Computed values

compound  symmetry  functional  remark  result
TiV2Co9  P4/mmm  r²SCAN + SOC  -  total spin magnetisation (μ₀M_spin) 0.57 T
Zr4GaAl  P4/mcc  r2SCAN  -  (ρλ)_max (worst transport axis) 17.5 ×10⁻¹⁶ Ω m²
LaAg2GaS4  I222  r2SCAN  -  formation energy -1.09 eV atom⁻¹
Ta2Re  I4/mmm  LDA  -  bulk elastic modulus 286 GPa
K2S2O6  P321  r2SCAN  -  K 3p orbital occupancy per atom 6.0; occupied K 3p band center relative to the valence band maximum -10.82 eV; S 3p orbital occupancy per atom 1.8; occupied S 3p band center relative to the valence band maximum -6.24 eV; O 2p orbital occupancy per atom 4.9; occupied O 2p band center relative to the valence band maximum -2.66 eV
CH5Br3SZn  P1  r²SCAN+rVV10  -  hull distance 4 meV per atom; E_coh per atom 3.04 eV atom⁻¹; volumetric mass density 3.01 g/cm^3
amorphous 58.2HfO2–26.2La2O3–15.6Sc2O3 (mol%)  -  r²SCAN+rVV10  a learned potential made the glass; this method failed its lab check; its conductivities tend to be low  100 K thermal conductivity by the Allen-Feldman (AF) method 0.398 W/(m·K); 150 K thermal conductivity by the Allen-Feldman (AF) method 0.544 W/(m·K); 200 K thermal conductivity by the Allen-Feldman (AF) method 0.648 W/(m·K); 250 K thermal conductivity by the Allen-Feldman (AF) method 0.721 W/(m·K); 400 K thermal conductivity by the Allen-Feldman (AF) method 0.831 W/(m·K); 500 K thermal conductivity by the Allen-Feldman (AF) method 0.864 W/(m·K)
RbNdTe2  R-3m  HSE06  -  thermopower S (undoped, a direction, 900 K) -56 uV/K; thermoelectric power of the undoped crystal parallel to the c axis at 900 K -819 uV/K
Y6IrSe3S2  C2/m  r2SCAN  -  plasma frequency ωp 2.76 eV; root mean square (RMS) electron velocity on the Fermi surface 4.14 ×10⁵ m/s; electrical resistivity times electron MFP 28.5 ×10⁻¹⁶ Ω m²; minimum plasma frequency 2.15 eV; ωp,max 3.33 eV; ρλ along the most favorable axis 21.0 ×10⁻¹⁶ Ω m²
Mn2Pt3Ni3  Cm  PET-OMat-S (machine-learned potential)  not the ground state  atomic volume 13.5 Å³/atom
HfZrCSb  P-6m2  HSE03+SOC  -  computed VBM–CBM gap 0.00 eV
Fe2Al2Si  P-3m1  mBEEF  -  computed VBM–CBM gap 0.00 eV